When In5S5Br (space group Pmn2_1, no. 31) is calculated with HSE06 + spin-orbit coupling, the Seebeck coefficient at zero doping and 900 K with 1/τ(E) ∝ DOS(E) is -65 uV/K.
We ran r²SCAN+rVV10 on KSnBrF2 (space group P2_1/m, no. 11) and found that its minimum tin–fluorine bond distance d_min is 2.05 Å, its minimum potassium–fluorine bond distance d_min is 2.57 Å and its minimum tin–bromine bond distance d_min is 3.19 Å.
When RbAcSiS4 (space group P21/m) is calculated with r²SCAN+rVV10, the average electron effective mass is 1.20 mₑ.
We ran DD-RSH-CAM on a Vac_S center in Zn4BeS5 (space group I-4m2, no. 119) (site 2c at 0 0.5 0.25) and found that its charge-state transition level (2+/0) referenced to the VBM is 1.80 eV, its charge-state transition level (2+/0) under the CBM is 2.66 eV, its charge-state transition level (0/-) referenced to the VBM is 3.54 eV, its charge-state transition level (0/-) under the CBM is 0.92 eV, its charge-state transition level (-/2-) referenced to the VBM is 3.77 eV and its charge-state transition level (-/2-) under the CBM is 0.70 eV.
When HoAlO3 (space group Pnma, no. 62) is calculated with r²SCAN, the per-axis rms displacement of Ho atoms from equilibrium at 0 K is 0.029 Å, the per-axis rms displacement of Al atoms from equilibrium at 0 K is 0.041 Å and the per-axis rms displacement of O atoms from equilibrium at 0 K is 0.050 Å.
When Sr4RhCu3 (space group Pmm2, no. 25) is calculated with r²SCAN, the shear modulus μ is 16.5 GPa, the E is 42.1 GPa, the ν is 0.28, the mass density is 4.85 g/cm^3, the bulk modulus is 31.2 GPa and the A^U is 0.65.
When MnGe (space group P6/mmm, no. 191) (spins ferromagnetic) is calculated with LDA, the mean atomic volume is 14.1 Å³/atom.
We ran r²SCAN+U on Na3Li2Cu3Ti4O12 (space group P-62m, no. 189) and found that its formation energy is -2.46 eV per atom.
When perovskite LaYO3 is calculated with r²SCAN, the electron DOS mass m_de is 3.8 mₑ, the N_c at 300 K is 1.9e+20 cm^-3, the splitting between the lowest and second-lowest conduction bands is 0.08 eV, the effective mass (holes) is 3.1 mₑ, the density of states effective mass of holes is 8.6 mₑ and the valence-band effective DOS at 300 K is 6.3e+20 cm^-3.
We ran r²SCAN+rVV10 on BiGaO3 (space group Pcca) and found that its mean atomic volume is 13.7 Å³/atom.
We ran r²SCAN on PtCu3 (space group Pm-3m) and found that its compression modulus is 190 GPa.
We ran r²SCAN on mullite-type Bi2Al4O9 (010) and found that its surface ionization potential is 5.88 eV.